DFT results

Formula, Symmetry, Functional, Unit cell volume [Å³], Number of atoms in the cell, Volume per atom [Å³]
MoReB, Fmmm, DFT (r2SCAN), 282.5, 24, 11.77